DFT results

Task: estimate the PBEsol result for a neutral nickel-on-cobalt antisite defect (Ni_Co) (next to 4 B, 3 Co, 5 Fe and 3 Ni) in orthorhombic iron cobalt nickel boride (Fe₃Co₄NiB₄) in Cmm2 (36-atom host supercell).
Answer: density of states within about 0.4 eV of the Fermi level 0.896 states/eV per atom, spin polarisation near the Fermi level -34.06 %, net spin moment of the cell 26.57 μB and largest spin moment on one atom 1.854 μB

Q: What does r2SCAN give for monoclinic Sc₈As₄S₃ in C2/m?
A: The plasma energy is 2.9 eV, the root mean square Fermi speed is 0.37 ×10⁶ m/s, the states of both spins at Fermi level is 0.49 per eV per atom, the electron phonon coupling lambda is 0.31, the transport electron phonon coupling is 0.36 and the phonon energy below which half of the transport coupling lies is 23 meV.